ScNiZn11 in C2/m
functional: DFT-r2SCAN
density of states at the Fermi energy: 0.38 per eV per atom

BiIn2Te4 in P4/nnc
functional: r2SCAN+rVV10
shear modulus of elasticity: 14.1 GPa
elastic modulus: 34.0 GPa
Poisson's ratio (μ): 0.21
D_calc: 6.24 g cm⁻³
hydrostatic bulk modulus: 18.8 GPa
universal anisotropy factor A_U: 0.31

Ag2HgGeTe4 in I-4
functional: r2SCAN+rVV10
K_0: 46 GPa

Na4Ni(P2O7)F2 in Imma
functional: r2SCAN+U
pressure derivative of the band gap: 25.1 meV/GPa
calculated band-gap deformation potential dE_g/d ln V: -1.45 eV
calculated slope of the minimum direct gap vs. ln(V/V_0): -1.49 eV
logarithmic volume derivative of the magnetic moment: 0.00
hydrostatic bulk modulus: 57.8 GPa

FePd4Cu3 in P4/mmm
functional: DFT-r2SCAN
V_zz(Fe): -1.32 ×10²¹ V/m²
EFG asymmetry parameter η at the Fe site: 0.00
V_zz(Pd): -2.16 ×10²¹ V/m²
EFG asymmetry parameter η at the Pd site: 0.46
abs(C_Q) for Pd: 34.5 MHz
highest zero-field quadrupole resonance frequency of the Pd nuclei: 9.98 MHz

non-crystalline In0.46Ga0.37Sn0.17O1.58
functional: r2SCAN+rVV10
remark: a learned potential made the glass
harmonic c_V at 100 K: 0.174 J/(g K)
harmonic c_V at 150 K: 0.255 J/(g K)
harmonic c_V at 200 K: 0.318 J/(g K)
harmonic c_V at 250 K: 0.364 J/(g K)
harmonic c_V at 300 K: 0.399 J/(g K)
harmonic c_V at 400 K: 0.442 J/(g K)

LiBS3 in Pnma
functional: DFT-r2SCAN
electron effective mass along b: 0.25 m_0
electron effective mass along [100]: 1.2 m_0
electron effective mass along the c axis: 5.1 m_0

film of Rh(111) on YAlO3(110), fit 3
functional: r2SCAN+rVV10 with HSE06 band edges
remark: this method failed a lab check: a barrier's change between two metals on one substrate
Φ_Bn: 3.92 eV
Φ_Bp: 3.43 eV

CeTeS in Pnma
functional: DFT-HSE06
maximum absolute site-projected moment within Ce spheres: 0.83 μB

Ca2La2Ru in P4/mmm, neutral calcium-on-lanthanum antisite (Ca_La), periodic cell with 30 atoms
functional: DFT-r2SCAN
near-Fermi-level density of states (DOS, window half-width ≈ 0.4 eV): 0.882 states/eV per atom

largely disordered Hf3Pd/a-Al2O3 stack, with 7 O/nm² at the interface
functional: DFT-r2SCAN
remark: a learned potential made the glass; this method failed its lab check
WF_eff: 3.542 eV

rhombohedral LaAlO3 in R-3c, Hf on Al's site
functional: DFT-HSE06
remark: shallow levels aren't counted
most favorable charge state for all E_F from VBM to CBM: 1 e